DFT results

formula, symmetry, theory, result
SnPt3S2Se6, Pm, rVV10, conventional cell volume (12 atoms) 271.9 Å³
AlPd₂Mg, #225, DFT-r2SCAN, unit-cell volume 236.6 Å³; number of atoms in the cell 16; volume per atom 14.79 Å³
Mg3Zn5Te8, Pm, DFT-PBEsol, cell volume V 479.1 Å³; number of atoms in the cell 16
PdPtF6, R-3, OFR2, volume of the conventional unit cell (hexagonal axes) 309.2 Å³; number of formula units Z 3; volume per atom 12.88 Å³
zinc blende MnTe, -, DFT (LDA), cell volume 239.2 Å³; number of atoms in the cell 8; volume per atom 29.90 Å³
K₂TeCl₄I₂, #139, vdW-DF3-opt2, unit cell volume (18 atoms) 594.2 Å³; volume per atom 33.01 Å³
Cd₄Mg₃SeTe₆, #8, DFT-PBEsol, unit cell volume (Z = 2) 914.2 Å³; volume per atom 32.65 Å³
Ag2CuAl6, Immm, DFT-PBEsol, conventional cell volume (Z = 2) 312.9 Å³
Ni₄CaSr₃C₄, #121, DFT-PBEsol, unit cell volume 405.2 Å³; number of formula units Z 2
RbKRhF6, F-43m, SevenNet-l3i5 (machine-learned potential), unit cell volume 652.8 Å³; number of atoms in the cell 36
Ga11P9Se2S, I212121, DFT-HSE06, unit cell volume (Z = 4) 1959 Å³
AlGa₃Cu₄Sr₂, #115, DFT-r2SCAN, unit cell volume (10 atoms) 188.1 Å³
NpPb₂Li₃Se₆, #12, r2SCAN+rVV10, unit cell volume (Z = 2) 572.4 Å³
RuNb₃CN₂, #107, DFT-r2SCAN, conventional cell volume (Z = 2) 164.9 Å³
RbScF4, Cmcm, r2SCAN+rVV10, conventional cell volume (Z = 4) 416.9 Å³; volume per atom 17.37 Å³
Ru₅Ta₂W, #42, DFT-r2SCAN, unit cell volume (Z = 4) 477.1 Å³; volume per atom 14.91 Å³
RbAg3Se2, C2/m, DFT-r2SCAN, conventional cell volume 603.4 Å³; number of formula units Z 4
InYS₂, #166, DFT-PBE, cell volume (hexagonal axes) 311.9 Å³; number of formula units Z 3; volume per atom 25.99 Å³
FeBaF₄, #36, r2SCAN+rVV10, unit cell volume 355.0 Å³; number of formula units Z 4
ordered Sn₀.₂₅Si₀.₂₅Ge₀.₅, #8, DFT-PBE, volume of the unit cell 621.8 Å³; number of atoms in the cell 24
PdPtSi₂, #31, DFT-PBE, volume of the conventional unit cell 121.7 Å³; number of atoms in the cell 8
Ru₅Cr, #189, PET-OMat-S (machine-learned potential), unit cell volume (6 atoms) 80.75 Å³
GaInSb₂, #156, r2SCAN+rVV10, unit cell volume 126.7 Å³; number of formula units Z 1
Sn2CO6, C222, DFT-PBE, cell volume V 303.6 Å³; number of atoms in the cell 18